DFT results

compound & symmetry & experimental value & functional & result \\
\hline
HfCeCa₂As₄ & P2/m, #10 & - & r2SCAN shifted to the HSE06 gap & n (E ∥ a, λ = 589 nm) 3.14; refractive index nb at 589 nm 3.37; refractive index at 589 nm normal to the ab plane 3.34 \\
Cr₃MnLi₄O₈ & C2/m, #12 & - & r2SCAN+U shifted to the HSE06 gap & n (λ = 589 nm, E at 6° to a) 1.96; n(589 nm) nearly ⊥ ab 2.12; refractive index nb at 589 nm 2.18 \\
ZnSnF4 & C2/c & - & r2SCAN shifted to the HSE06 gap & refractive index nb at 589 nm 1.65; principal index of refraction at λ = 589 nm with vibration direction 7° from c 1.65; principal refractive index at 589 nm (axis close to the bc-plane normal) 1.69 \\
CsNa2PuI6 & R3 & - & r2SCAN+rVV10 shifted to the HSE06 gap & ordinary index no at 589 nm (E ⊥ c) 1.85; nc(589 nm) 1.86 \\
SrBaTeSe & R3m, #160 & - & r2SCAN+rVV10 shifted to the HSE06 gap & ordinary index no at 589 nm (E ⊥ c) 2.43; nc(589 nm) 2.44 \\
C3H5LiO2 & P21/c & - & r2SCAN+rVV10 shifted to the HSE06 gap & n (λ = 589 nm, E at 35° to a) 1.48; principal index of refraction at λ = 589 nm with vibration direction 38° from c 1.55; refractive index nb at 589 nm 1.58 \\
Rb₂GeO₂S & P1̄, #2 & - & r2SCAN shifted to the HSE06 gap & n (λ = 589 nm, E at 29° to a) 1.71; n(589 nm) nearly ⊥ ab 1.75; n(589 nm) at 48° from the b axis 1.87 \\
YMnF7 & P21/c & - & r2SCAN+U shifted to the HSE06 gap & principal index of refraction at λ = 589 nm with vibration direction 15° from c 1.62; refractive index nb at 589 nm 1.62; n (λ = 589 nm, E at 13° to a) 1.64 \\
U₂Cs₃SCl₁₀ & I4/mmm, #139 & - & r2SCAN+U shifted to the HSE06 gap & ordinary index no at 589 nm (E ⊥ c) 1.81; nc(589 nm) 1.50 \\
Ni₃Na₂F₈ & C2/m, #12 & - & r2SCAN+U shifted to the HSE06 gap & n(589 nm) for E ⊥ bc 1.44; nc(589 nm) 1.46; refractive index nb at 589 nm 1.47 \\
Mn₃MgCuO₈ & C2/m, #12 & - & r2SCAN+U shifted to the HSE06 gap & n(589 nm) nearly ⊥ ab 2.02; refractive index nb at 589 nm 2.38; n (λ = 589 nm, E at 3° to a) 2.41 \\
W₄TbNa₅O₁₆ & I4₁/a, #88 & - & r2SCAN shifted to the HSE06 gap & ordinary index no at 589 nm (E ⊥ c) 1.86; nc(589 nm) 1.87 \\
Pb₃Cu₃P₄O₁₆ & C2/c, #15 & - & r2SCAN shifted to the HSE06 gap & principal index of refraction at λ = 589 nm with vibration direction 45° from c 1.81; refractive index nb at 589 nm 1.85; n (λ = 589 nm, E at 19° to a) 1.89 \\
InAsO₄ (indium arsenate) & Pnma, #62 & - & r2SCAN shifted to the HSE06 gap & n (E ∥ a, λ = 589 nm) 1.81; refractive index nb at 589 nm 1.85; nc(589 nm) 1.81 \\
Ba3Cr2PuO9 & P-3m1 & - & r2SCAN+U shifted to the HSE06 gap & ordinary index no at 589 nm (E ⊥ c) 2.53; nc(589 nm) 2.68 \\
FeCaTeO₆ & P312, #149 & - & r2SCAN+U shifted to the HSE06 gap & ordinary index no at 589 nm (E ⊥ c) 2.11; nc(589 nm) 2.00 \\
C₁₆H₁₂Cl₂OS & P2₁, #4 & - & r2SCAN+rVV10 shifted to the HSE06 gap & refractive index nb at 589 nm 1.70; n (λ = 589 nm, E at 20° to a) 1.95; principal index of refraction at λ = 589 nm with vibration direction 27° from c 3.48 \\
SrCrAsO6 & P312 & - & r2SCAN+U shifted to the HSE06 gap & ordinary index no at 589 nm (E ⊥ c) 2.49; nc(589 nm) 2.14 \\
Pu₃Na₄SbS₈ & R3̄m, #166 & - & r2SCAN shifted to the HSE06 gap & ordinary index no at 589 nm (E ⊥ c) 2.64; nc(589 nm) 2.27 \\
WZ aluminum arsenide & - & AlAs (zincblende, F-43m): refractive index 3.3 (at 500 nm), refractive index 3.178 (at 573 nm) & r2SCAN shifted to the HSE06 gap & ordinary index no at 589 nm (E ⊥ c) 3.08; nc(589 nm) 3.14 \\
BaCu2HfS4 & I222 & - & r2SCAN shifted to the HSE06 gap & n (E ∥ a, λ = 589 nm) 2.59; refractive index nb at 589 nm 2.57; nc(589 nm) 2.65 \\
C12H6O4S4 & P21/c & - & r2SCAN+rVV10 shifted to the HSE06 gap & n (λ = 589 nm, E at 25° to a) 2.01; refractive index nb at 589 nm 2.95; principal index of refraction at λ = 589 nm with vibration direction 38° from c 4.63 \\
CeSbO₄Cl & C2/m, #12 & - & r2SCAN shifted to the HSE06 gap & principal index of refraction at λ = 589 nm with vibration direction 5° from c 2.07; refractive index nb at 589 nm 2.15; principal refractive index at 589 nm (axis close to the bc-plane normal) 2.22 \\
TaAlEuO₅ & C2/c, #15 & - & r2SCAN shifted to the HSE06 gap & refractive index nb at 589 nm 2.25; n (λ = 589 nm, E at 22° to a) 2.55; principal index of refraction at λ = 589 nm with vibration direction 47° from c 2.58 \\
Mn2Zr3Se8 & C2/m & - & r2SCAN+rVV10 shifted to the HSE06 gap & n (λ = 589 nm, E at 8° to a) 3.59; refractive index nb at 589 nm 4.04; n(589 nm) nearly ⊥ ab 4.05 \\
SrSnO3 & P21/c & - & r2SCAN shifted to the HSE06 gap & principal index of refraction at λ = 589 nm with vibration direction 19° from c 1.90; refractive index nb at 589 nm 1.94; n (λ = 589 nm, E at 42° to a) 1.94 \\
AlCaGeF & P4/nmm, #129 & - & r2SCAN shifted to the HSE06 gap & ordinary index no at 589 nm (E ⊥ c) 4.14; nc(589 nm) 3.26 \\
MoCa₂SrN₄ & Pbca, #61 & - & r2SCAN shifted to the HSE06 gap & n (E ∥ a, λ = 589 nm) 2.44; refractive index nb at 589 nm 2.46; nc(589 nm) 2.47 \\
IrNaK₂Cl₆ & I4/m, #87 & - & r2SCAN+rVV10 shifted to the HSE06 gap & ordinary index no at 589 nm (E ⊥ c) 1.84; nc(589 nm) 1.83 \\
CaKGeBr₅ & C2/c, #15 & - & r2SCAN+rVV10 shifted to the HSE06 gap & principal index of refraction at λ = 589 nm with vibration direction 19° from c 1.92; refractive index nb at 589 nm 1.92; n (λ = 589 nm, E at 43° to a) 2.03 \\
AlKCs₂As₂ & Ibam, #72 & - & r2SCAN+rVV10 shifted to the HSE06 gap & n (E ∥ a, λ = 589 nm) 3.10; refractive index nb at 589 nm 2.99; nc(589 nm) 3.07 \\
TmDy₂Cs₃Se₆ & C2/m, #12 & - & r2SCAN+rVV10 shifted to the HSE06 gap & refractive index at 589 nm normal to the ab plane 2.36; refractive index nb at 589 nm 2.45; n (E ∥ a, λ = 589 nm) 2.45 \\